| compound | symmetry | method | calculated onset above band gap [eV] | onset of direct absorption at 10 per μm [eV] | direct absorption at 589 nm [per μm] | efficiency of an ideal solar cell 0.5 μm thick by direct absorption [%] |
|---|---|---|---|---|---|---|
| CsRb₂Sb₂Br₉ | P3̄m1 | r²SCAN+rVV10 shifted to the HSE06 gap | 0.05 | 2.71 | 0.00 | 14.3 |
| ordered ZnSe₀.₈S₀.₂ | R3m | r²SCAN shifted to the HSE06 gap | 0.06 | 3.88 | 0.00 | 11.8 |
| ZrS₂Cl₂ | C2/m | r²SCAN+rVV10 shifted to the HSE06 gap | 0.71 | 4.15 | 0.00 | 7.1 |
| Rb2YPuO4 | P2/m | r²SCAN shifted to the HSE06 gap | 0.16 | 3.66 | 0.00 | 13.9 |
| Rb₂CaCd₂O₄ | C2/m | r²SCAN shifted to the HSE06 gap | 0.14 | 3.70 | 0.00 | 8.6 |
| CaAu2SnS4 | I222 | r²SCAN+rVV10 shifted to the HSE06 gap | 1.04 | 3.18 | 0.00 | 4.9 |
| ordered NpOBr₀.₅Cl₀.₅ | P4mm | r²SCAN shifted to the HSE06 gap | 0.39 | 3.00 | 0.00 | 6.5 |
| Ba2AgBiO6 | C2/m | r²SCAN shifted to the HSE06 gap | 0.45 | 2.50 | 3.1 | 16.3 |